When R-3m LaSb5O12(10-14) on C2221 Y3TaO7(100) is calculated with r2SCAN+rVV10, the minimum atom–atom distance between film and substrate is 1.97 Å.